DFT results

When PtF4 (Fdd2, #43) is calculated with r2SCAN+SOC (remark: The undoped crystal's own electrons and holes change the coefficient by 10 μV/K or more up to 10¹⁸ per cm³ at 900 K, and the second set's often at heavier doping and lower temperature too. Those values hang on the gap, and on giving electrons and holes the same relaxation time. r2SCAN usually makes a gap too narrow. HSE06 gives these bands a gap of 3.33 eV; The holes are so heavy that they may hop rather than move in bands, which the calculation assumes), the undoped electrical conductivity over relaxation time at 900 K is 0.00031 ×10¹⁸ per Ω m s.
When PtNbZr2 (Ama2, #40) is calculated with DFT (r2SCAN), the average QTAIM atomic volume of Zr is 15.3 Å^3, the average QTAIM atomic volume of Nb is 18.4 Å^3 and the average QTAIM atomic volume of Pt is 27.3 Å^3.
When a N_i^{0} center in ScLa2Te2S2 (I4/mmm, #139) (35-atom host supercell) is calculated with DFT (r2SCAN), the near-Fermi-level density of states (DOS, window half-width ≈ 0.4 eV) is 0.442 states/eV per atom.
We ran DFT (r2SCAN) on Si2HfVN4 (R3m, #160) and found that its magnetization M is 0.26 μB/atom.
We ran DFT (PBEsol) on BeNiMn6Nb4 (11-22) (P-3m1, #164) (without spin polarization) and found that its surface energy per unit area is 3.28 J/m².
When WP4O12 (C2/m, #12) is calculated with r2SCAN+U, the single-crystal elastic constant C11 is 123 GPa, the single-crystal elastic constant C12 is 8.2 GPa, the single-crystal elastic constant C13 is 18.5 GPa, the single-crystal elastic constant C22 is 23.5 GPa, the single-crystal elastic constant C23 is 14.4 GPa and the single-crystal elastic constant C33 is 57.3 GPa.
When BiAlAu6 (P4/mmm, #123) is calculated with DFT (r2SCAN), the average QTAIM atomic volume of Au is 21.8 Å^3, the average QTAIM atomic volume of Al is 5.8 Å^3 and the average QTAIM atomic volume of Bi is 24.7 Å^3.
When MoSeBr (F-43m, #216) is calculated with DFT (r2SCAN), the energy above the convex hull is 30 meV atom⁻¹, the cohesive energy is 3.92 eV atom⁻¹ and the crystallographic density Dx is 6.31 g/cm3.
We ran SevenNet-0 (machine-learned potential) on SnFe4Co8Si3 (Pm-3m, #221) and found that its ΔHf is -0.32 eV atom⁻¹.
When FeMg2O4 (Fd-3m, #227) is calculated with r2SCAN+U, the dip position in the reflection spectrum is 570 nm and the reflectivity at the dip wavelength is 0.0 %.
When GaAgY (Imm2, #44) is calculated with DFT (r2SCAN), the unscreened free-electron (Drude) plasma energy is 3.51 eV, the minimum unscreened ħω_p over polarizations is 3.13 eV, the lowest plasmon energy is 12.85 eV, the Q_LSP (−ε′/ε″) at 633 nm is 0.26, the total solar absorptance of an opaque surface is 44 % and the daylight transmittance of a 10 nm film is 32 %.
When Y2NBi (P4/nmm, #129) is calculated with hybrid DFT (HSE06), the stiffness matrix element C33 is 136.5 GPa, the stiffness matrix element C44 is 22.18 GPa and the VRH Poisson's ratio is 0.346.
When Ir3Fe (Pm-3m, #221) (biaxial ε∥ = +0.75%, (111) plane) is calculated with DFT (r2SCAN), the calculated energy band gap is 0.00 eV.
When ThAs2 (Pnma, #62) is calculated with r2SCAN+SOC (remark: The undoped crystal's own electrons and holes change the coefficient by 10 μV/K or more up to 10²⁰ per cm³ at 300 K, up to 10²⁰ at 600 K and up to 10²⁰ at 900 K, and the second set's often at heavier doping and lower temperature too. Those values hang on the overlap, and on giving electrons and holes the same relaxation time. r2SCAN can close a real gap. HSE06 gives these bands no gap), the undoped thermopower at room temperature with ∇T along c is 17 uV/K, the undoped thermopower at 600 K with ∇T along c is 46 uV/K and the undoped thermopower at 900 K with ∇T along c is 63 uV/K.
When pyrite-type SiN2 is calculated with AFQMC, the cohesive energy is 5.488 eV atom⁻¹.
We ran r2SCAN+rVV10 on BiLa5Se4 (Immm, #71) and found that its single-crystal elastic constant C11 is 116 GPa, its single-crystal elastic constant C12 is 17.8 GPa, its single-crystal elastic constant C13 is 75.8 GPa, its single-crystal elastic constant C22 is 171 GPa, its single-crystal elastic constant C23 is 17.8 GPa and its single-crystal elastic constant C33 is 115 GPa.
When Pd2Rh2Ca3As4 (P-3m1, #164) is calculated with DFT (r2SCAN), the bulk modulus is 83 GPa.
When a neutral S vacancy in BiS2 (C2/m) (site 4i at 0.42 0 0.47, S-rich) is calculated with r2SCAN+rVV10, the formation energy E_f is 0.66 eV.
When NpIn3Br7 (Cm, #8) is calculated with hybrid DFT (HSE06), the calculated energy band gap is 1.05 eV.
When Al2MoTi3 (10-10) (P-3m1, #164) (7.7 Å thick layer) is calculated with DFT (r2SCAN), the surface energy per unit area is 2.41 J/m².
When CaBa2TeO6 (Fm-3m, #225) is calculated with DFT (r2SCAN), the volume is 14.9 A^3/atom.
When MgCa2Se3 (Immm, #71) is calculated with revM06, the calculated minimum direct band gap is 5.021 eV and the median photon energy of the optical transitions is 8.255 eV.
We ran r2SCAN+rVV10 on IrLi2NaCl8 (P-1, #2) and found that its ΔHf is -1.29 eV atom⁻¹.
When Mo2Lu5O12 (C2, #5) is calculated with r2SCAN+U, the ΔHf is -3.31 eV atom⁻¹.